Simulation summary

MACE-MPA-0+D3(BJ) (machine-learned potential) run on CdSnSiO5 (space group C2/c), -1.6% uniaxial strain along [001] finished: energy difference ΔE with respect to the unstrained lattice = 1.767 meV atom⁻¹, uniaxial stress (tension positive) = -2.891 GPa
r2SCAN+SOC run on ordered Ga0.2Al0.8P0.2Sb0.8 (space group R3m), +1% biaxial strain in the (0001) plane finished: energy difference ΔE with respect to the unstrained lattice = 2.204 meV atom⁻¹, mean in-plane stress (negative in compression) = 1.268 GPa
DFT-r2SCAN run on Ge3SeTe2 (space group Pmmn), +1% biaxial strain in the (100) plane finished: energy difference ΔE with respect to the unstrained lattice = 0.608 meV atom⁻¹, mean in-plane stress (negative in compression) = 0.514 GPa
r2SCAN+D3(BJ) run on ordered Zr0.5Ti0.5S2 (space group P-3m1), -2.25% biaxial strain in the (0001) plane finished: energy difference ΔE with respect to the unstrained lattice = 12.64 meV atom⁻¹, mean in-plane stress (negative in compression) = -4.283 GPa
DFT-r2SCAN run on Ga2O3 (space group R3m), -1.5% biaxial strain in the (0001) plane finished: energy difference ΔE with respect to the unstrained lattice = 8.069 meV atom⁻¹, mean in-plane stress (negative in compression) = -8.219 GPa
DFT-PBEsol run on Ga2BN2P (space group Imm2), +2% uniaxial strain along [001], other dimensions held finished: energy difference ΔE with respect to the unstrained lattice = 4.162 meV atom⁻¹, uniaxial stress (tension positive) = 5.900 GPa
PET-OMat-S+D3(BJ) (machine-learned potential) run on MgBi2O6 (space group P42/mnm), +3% uniaxial strain along [001] finished: energy difference ΔE with respect to the unstrained lattice = 6.930 meV atom⁻¹, uniaxial stress (tension positive) = 5.607 GPa
CHGNet 0.3.0 (machine-learned potential) run on W2Mo (space group Cmcm), +1.6% biaxial strain in the (001) plane finished: energy difference ΔE with respect to the unstrained lattice = 6.343 meV atom⁻¹, mean in-plane stress (negative in compression) = 3.994 GPa
DFT (LDA) run on Cd4SeTeS2 (space group Amm2), -0.8% biaxial strain in the (100) plane finished: energy difference ΔE with respect to the unstrained lattice = 0.927 meV atom⁻¹, mean in-plane stress (negative in compression) = -0.678 GPa
DFT-r2SCAN run on β-CuCNS (space group P6_3mc), -0.5% biaxial strain in the (10-10) plane finished: energy difference ΔE with respect to the unstrained lattice = 0.355 meV atom⁻¹, mean in-plane stress (negative in compression) = -0.673 GPa
PET-OMAD-S (machine-learned potential) run on Na2CsNbO4 (space group I-42m), -3% biaxial strain in the (001) plane finished: energy difference ΔE with respect to the unstrained lattice = 8.146 meV atom⁻¹, mean in-plane stress (negative in compression) = -2.325 GPa
BEEF-vdW run on H2CdO2 (space group Cm), +2% biaxial strain in the (001) plane finished: energy difference ΔE with respect to the unstrained lattice = 1.043 meV atom⁻¹, mean in-plane stress (negative in compression) = 0.995 GPa
PET-MAD-S 1.6 (machine-learned potential) run on ordered Ba0.5Sr0.5Al2S4 (space group C222), -1% biaxial strain in the (100) plane finished: energy difference ΔE with respect to the unstrained lattice = 1.231 meV atom⁻¹, mean in-plane stress (negative in compression) = -0.803 GPa
PET-OMAD-S (machine-learned potential) run on ordered ZnS0.25Se0.5Te0.25 (space group I-42m), -2% uniaxial strain along [001] finished: energy difference ΔE with respect to the unstrained lattice = 1.220 meV atom⁻¹, uniaxial stress (tension positive) = -0.835 GPa
DFT-PBEsol run on Ca2SnO4 (space group Pbam), +3% biaxial strain in the (001) plane finished: energy difference ΔE with respect to the unstrained lattice = 17.28 meV atom⁻¹, mean in-plane stress (negative in compression) = 7.039 GPa
DFT-r2SCAN run on ordered Ge0.25Si0.75 (space group P-4m2), +2.4% uniaxial strain along [100], other dimensions held finished: energy difference ΔE with respect to the unstrained lattice = 6.597 meV atom⁻¹, uniaxial stress (tension positive) = 4.258 GPa
MACE-MPA-0 (machine-learned potential) run on NbCo4Al (space group F-43m), +0.75% uniaxial strain along [001] finished: energy difference ΔE with respect to the unstrained lattice = 0.330 meV atom⁻¹, uniaxial stress (tension positive) = 1.150 GPa
PET-OMat-S+D3(BJ) (machine-learned potential) run on SrSc2S3O (space group Cmc2_1), +2.25% biaxial strain in the (001) plane, other dimensions held finished: energy difference ΔE with respect to the unstrained lattice = 9.277 meV atom⁻¹, mean in-plane stress (negative in compression) = 3.209 GPa
r2SCAN+SOC run on Y2CuZn4Ga3 (space group P-4m2), -2% biaxial strain in the (100) plane finished: energy difference ΔE with respect to the unstrained lattice = 8.742 meV atom⁻¹, mean in-plane stress (negative in compression) = -4.024 GPa
DFT-r2SCAN run on Co2Ag2Ir3 (space group Cm), +1.6% biaxial strain in the (001) plane, other dimensions held (remark: doubtful) finished: energy difference ΔE with respect to the unstrained lattice = 8.783 meV atom⁻¹, mean in-plane stress (negative in compression) = 5.892 GPa
r2SCAN+D3(BJ) run on Mg2GeO4 (space group Imma), +2% uniaxial strain along [001], other dimensions held finished: energy difference ΔE with respect to the unstrained lattice = 3.055 meV atom⁻¹, uniaxial stress (tension positive) = 4.713 GPa
DFT-r2SCAN run on MgS (space group P4_2/mnm), +2% biaxial strain in the (110) plane, other dimensions held finished: energy difference ΔE with respect to the unstrained lattice = 7.672 meV atom⁻¹, mean in-plane stress (negative in compression) = 2.567 GPa
DFT (LDA) run on orthorhombic tridymite (SiO2) (space group C222_1), -2% uniaxial strain along [001] finished: energy difference ΔE with respect to the unstrained lattice = 1.264 meV atom⁻¹, uniaxial stress (tension positive) = -0.994 GPa
SevenNet-0 (machine-learned potential) run on CdAl4P4Te (space group R3m), -2% uniaxial strain along [11-20] finished: energy difference ΔE with respect to the unstrained lattice = 2.131 meV atom⁻¹, uniaxial stress (tension positive) = -1.452 GPa